Computed values

BeZn3S4 [P-43m] by DFT-r2SCAN -> highest polar longitudinal frequency 529 cm-1
strontium lanthanum gallate [I4mm] by DFT-r2SCAN -> highest polar longitudinal frequency 697 cm-1
AlAg2F5 [Immm] by DFT-r2SCAN -> highest polar longitudinal frequency 682 cm-1
SiS2-type beryllium chloride by r2SCAN and r2SCAN+rVV10 -> highest polar longitudinal frequency 653 cm-1